DFT results

r2SCAN+rVV10 gives AsClF2 (Ama2, orthorhombic) a hole mass (along b) of 1.8 m_e and a hole mass (along c) of 3.0 m_e.
r2SCAN+rVV10 predicts that cubic TiIr$_{3}$ (100) deposited on cubic CdSe (100) (remark: this method failed a lab check: work of separation) has a work of separation of 2.55 J/m².
r²SCAN predicts that NiCu(010) (Pmmn, orthorhombic) (top layer NiCu, then NiCu) has a work function of 4.60 eV.
r²SCAN predicts that BaPt$_{6}$Ga$_{4}$ (P$\bar{6}$m2, hexagonal) has a states at Fermi level with spin-orbit coupling of 0.43 per eV per atom.
PET-OMAD-S (machine-learned potential) gives GaAl5P6 (Pmm2) (remark: without LO-TO splitting) a top optical phonon of 449 cm⁻¹.
r²SCAN predicts that Ti$_{6}$PdC$_{4}$ (Cmcm, orthorhombic) has a mean Bader basin volume (Ti) of 9.2 Å³, a mean Bader basin volume (Pd) of 23.6 Å³ and a mean Bader basin volume (C) of 13.3 Å³.
r²SCAN gives CaMg$_{3}$Ga$_{2}$ (Immm, orthorhombic) a plasma frequency of 3.83 eV, a rms Fermi velocity of 6.52 ×10⁵ m/s, a resistivity times mean free path of 22.9 ×10⁻¹⁶ Ω m², a lowest plasma frequency of 3.18 eV, a highest plasma frequency of 4.29 eV and a resistivity times mean free path along best axis of 17.9 ×10⁻¹⁶ Ω m².
HSE06 predicts that Zr$_{4}$AlC$_{2}$P (P$\bar{6}$m2, hexagonal) has a volume of 16.4 Å³ per atom.